Computed values

PET-MAD-S 1.6 (machine-learned potential) gives RuSiTa (Pnma) a unit cell volume (Z = 4) of 174.2 Å³.
PET-MAD-S 1.6 (machine-learned potential) gives WC-type CMo a unit cell volume (Z = 1) of 20.78 Å³ and a volume per atom of 10.39 Å³.
r2SCAN predicts that GaSn5Sr (P1) has a unit cell volume (7 atoms) of 233.7 Å³.
r2SCAN gives BePdS2 (P-4m2) a unit cell volume of 265.8 Å³, a number of atoms in the cell of 16 and a volume per atom of 16.61 Å³.
r²SCAN+D3(BJ) gives AgScSe2 (R-3m) a unit cell volume (hexagonal axes, 12 atoms) of 258.6 Å³ and a volume per atom of 21.55 Å³.
r2SCAN gives Cu6InNaO8 (Pm-3) a unit cell volume of 166.2 Å³ and a number of atoms in the cell of 16.
r²SCAN+U gives Mg14CoMnO16 (Pmmm) a conventional cell volume of 302.1 Å³ and a number of atoms in the cell of 32.
PET-OMAD-S (machine-learned potential) predicts that NbRe2Si8Ta (P-1) has a cell volume V of 162.7 Å³, a number of formula units Z of 1 and a volume per atom of 13.55 Å³.